| formula | symmetry | functional | remark | result |
|---|---|---|---|---|
| RbMgAs | P4/nmm | DFT-PBEsol | - | volume of the unit cell 169.0 Å³; number of formula units Z 2; volume per atom 28.16 Å³ |
| Hf$_{3}$RhCu$_{2}$Al$_{3}$ | P-62m | DFT (r2SCAN) | - | cell volume V 147.2 Å³; number of formula units Z 1 |
| Co$_{6}$NiGe$_{2}$Si$_{2}$ | P3m1 | DFT (r2SCAN) | - | cell volume V 127.4 Å³; number of atoms in the cell 11; volume per atom 11.58 Å³ |
| rubidium metaphosphate | Cc | hybrid DFT (HSE06) | - | volume of the unit cell 367.8 Å³; number of atoms in the cell 20; volume per atom 18.39 Å³ |
| rhombohedral HgGeO₃ | R3̄c | MACE-MPA-0 (machine-learned potential) | - | volume of the unit cell (hexagonal axes) 340.8 Å³; number of atoms in the cell 30; volume per atom 11.36 Å³ |
| L10 NiFe | - | DFT-PBEsol | not the ground state | volume of the conventional unit cell (Z = 1) 21.21 Å³ |
| W$_{2}$Sn$_{2}$TeS$_{7}$ | P1 | r²SCAN+rVV10 | - | cell volume V 265.1 Å³; number of atoms in the cell 12; volume per atom 22.09 Å³ |
| AcTe3S | P4/nmm | r²SCAN+rVV10 | - | cell volume V 312.4 Å³; number of atoms in the cell 10 |
| Mg2Zn3S2Se3 | Imm2 | PET-OMat-S (machine-learned potential) | - | conventional cell volume 468.4 Å³; number of atoms in the cell 20; volume per atom 23.42 Å³ |
| Na$_{3}$SbO | Cmc2$_{1}$ | r²SCAN+rVV10 | - | volume of the unit cell (60 atoms) 1263 Å³ |
| Zr4CuIn3 | P4/mmm | DFT (r2SCAN) | - | volume of the unit cell 165.6 Å³; number of formula units Z 1 |
| hexagonal magnesium diboride | - | DFT-PBEsol | - | volume of the unit cell 28.44 Å³; number of atoms in the cell 3 |
| Ni$_{2}$GaGe | P2$_{1}$ | r²SCAN+rVV10 | - | conventional cell volume 98.00 Å³; number of atoms in the cell 8; volume per atom 12.25 Å³ |
| Cs$_{3}$NaGa$_{4}$Te$_{6}$ | C2/m | r²SCANh | - | volume of the unit cell 1021 Å³; number of formula units Z 2; volume per atom 36.45 Å³ |
| Sr$_{2}$ZrTiO$_{6}$ | Fm-3m | DFT (r2SCAN) | - | unit cell volume (40 atoms) 521.4 Å³ |
| cubic KTO | - | WC | - | unit cell volume (Z = 1) 63.29 Å³ |
| TiSn | Pnma | DFT (r2SCAN) | - | cell volume 161.5 Å³; number of formula units Z 4; volume per atom 20.19 Å³ |
| InGaB$_{2}$Sb$_{4}$ | P1 | MACE-MPA-0 (machine-learned potential) | - | cell volume (24 atoms) 593.7 Å³ |
| NaTl-type LiZn | Fd-3m | PBE+D3(BJ) | - | conventional cell volume 216.8 Å³; number of atoms in the cell 16; volume per atom 13.55 Å³ |
| RbKCl$_{2}$ | P4/mmm | DFT (r2SCAN) | - | volume of the conventional unit cell 135.5 Å³; number of formula units Z 1 |
| tetragonal LaScGaN₃ | I4mm | DFT-PBEsol | - | volume of the unit cell 160.4 Å³; number of formula units Z 2 |
| TaVRe2 | Fm-3m | DFT (r2SCAN) | - | cell volume V (16 atoms) 241.0 Å³ |
| SrMn$_{2}$As$_{2}$ | I4/mmm | DFT (r2SCAN) | - | volume of the unit cell (Z = 2) 218.4 Å³; volume per atom 21.84 Å³ |
| fluorite-type radium fluoride | - | hybrid DFT (HSE06) | - | unit cell volume 262.3 Å³; number of atoms in the cell 12 |